DFT results

Q: What does HISS give for a (100)-oriented slab of strontium tellurate (SrTeO₄) (ca. 8 Å thick, outermost oxygen exchanged for sulfur)?
A: The ionization energy is 6.11 eV.

Task: estimate the r2SCAN meta-GGA result for Ag₂Au₃Cu₂ in Cmmm, no. 65.
Answer: formation enthalpy -0.03 eV per atom

Task: estimate the r2SCAN meta-GGA result for CSi₃ in R3m, no. 160 (under 2.5 GPa pressure) (remark: doubtful: the k-mesh, or the interpolation on it, may be too coarse).
Answer: density of states within about 0.2 eV of the Fermi energy 0.164 states/eV per atom, Fermi-surface average of v_F 6.813 10⁵ m/s, direction-averaged Drude plasma frequency 3.866 eV, ħω_p,ab 4.138 eV, Drude plasma energy ħω_p along the c axis 3.256 eV and orientation-averaged ρλ product 24.03 10⁻¹⁶ Ω m²

Q: What does optB88-vdW give for I₆MgPb₂ in C2/m, no. 12 (+3% axial strain in the [010] direction)?
A: The elastic strain energy is 2.558 meV/atom and the σ_uniaxial (tensile > 0) is 0.651 GPa.